Computed values

[HSE06@PBE] GaAl2P2N in Cm: theoretical min. direct gap = 1.205 eV